* PbZn2(PO4)2 (P21/c): r2SCAN unit cell volume (Z = 4) 726.4 Å³, volume per atom 13.97 Å³
* Ra3Sr3SO5 (Cm): PET-MAD-S 1.6+D3(BJ) (machine-learned potential) unit cell volume (Z = 2) 542.5 Å³
* Hf2NbC3 (C2/m): HISS unit cell volume 142.4 Å³, number of atoms in the cell 12, volume per atom 11.87 Å³
* La3Te (Pnma, No. 62): r2SCAN+rVV10 unit cell volume 537.0 Å³, number of formula units Z 4